Simulation summary

Ti3AlB4 (Pmmm, #47), Al-site Cd, substituted fraction x = 1/4 | r2SCAN | substitutional energy 0.94 eV